Simulation summary

Formula	Symmetry	Method	Remark	Result
trigonal As2 Cu2 La1 Na1	P$\bar{3}$m1	DFT (PBEsol)	-	volume of the conventional unit cell (6 atoms) 120.0 Å³
Na2CeN2	P-3m1	TM	doubtful: the cell isn't fully relaxed	volume of the conventional unit cell (5 atoms) 75.44 Å³
rhombohedral KNbO$_{3}$	R3m	mBEEF	-	volume of the conventional unit cell (hexagonal axes) 200.5 Å³; number of atoms in the cell 15
tetragonal In2 Ir1	I4/mcm	DFT (r2SCAN)	-	volume of the conventional unit cell 242.6 Å³; number of formula units Z 4
tetragonal Au4 O4 Si1	P4$_{2}$/n	DFT (r2SCAN)	-	volume of the conventional unit cell (18 atoms) 266.8 Å³
tetragonal Cs1 Li1 O4 Os1	I$\bar{4}$	hybrid DFT (HSE06)	-	volume of the conventional unit cell 304.7 Å³; number of atoms in the cell 14
monoclinic Ge1 O4 Sn1	P2$_{1}$/c	rigid-ion Morse (force field)	-	volume of the conventional unit cell 119.9 Å³; number of formula units Z 2; volume per atom 9.989 Å³
trigonal Mo1 N2 Ti1	P$\bar{3}$m1	revTPSS	-	volume of the conventional unit cell (Z = 1) 39.25 Å³
tetragonal In2 Rh3 Zn1	P4/mmm	DFT (r2SCAN)	-	volume of the conventional unit cell (Z = 1) 92.22 Å³
BaZrCl6	R-3	DFT (PBE)	-	volume of the conventional unit cell (hexagonal axes, Z = 3) 795.1 Å³; volume per atom 33.13 Å³
tetragonal Al3 Fe2 Ru1	P4/mmm	DFT (r2SCAN)	-	volume of the conventional unit cell 76.56 Å³; number of atoms in the cell 6
tetragonal Nb1 P1	I4$_{1}$md	revPBE	-	volume of the conventional unit cell (Z = 4) 129.1 Å³; volume per atom 16.14 Å³
orthorhombic Ga4 Se3	Pnnm	r2SCAN+rVV10	-	volume of the conventional unit cell (Z = 4) 632.8 Å³
MgGeSi2N4	I-4	DFT (PBEsol)	-	volume of the conventional unit cell (16 atoms) 182.1 Å³
monoclinic Ge1 O4 Si3 Sr12	Pm	DFT (r2SCAN)	-	volume of the conventional unit cell 516.2 Å³; number of formula units Z 1
hexagonal Al9 Co2 Eu1	P6/mmm	MACE-MPA-0 (machine-learned potential)	-	volume of the conventional unit cell (12 atoms) 209.3 Å³
orthorhombic In3 Sc3 Zr2	Immm	DFT (r2SCAN)	-	volume of the conventional unit cell (16 atoms) 360.8 Å³
rhombohedral Bi1 Rb1 S2	R$\bar{3}$m	DFT (PBEsol)	-	volume of the conventional unit cell (hexagonal axes, Z = 3) 336.3 Å³
3C-SiC	-	r2SCAN+rVV10	-	volume of the conventional unit cell 82.48 Å³; number of atoms in the cell 8
zinc-blende InSb	F-43m	DFT (LDA)	-	volume of the conventional unit cell 265.4 Å³; number of formula units Z 4
B1 NaCl	-	revPBE+D3(BJ)	-	volume of the conventional unit cell 173.8 Å³; number of atoms in the cell 8
orthorhombic Mo1 S3	Imma	DFT (PBEsol)	-	volume of the conventional unit cell 296.9 Å³; number of atoms in the cell 16; volume per atom 18.56 Å³
MnFeIrSn	Pmmm	DFT (LDA)	doubtful	volume of the conventional unit cell (4 atoms) 55.12 Å³; volume per atom 13.78 Å³
rhombohedral Cr1 F6	R$\bar{3}$	r2SCAN+rVV10	doubtful	volume of the conventional unit cell (hexagonal axes, 21 atoms) 252.7 Å³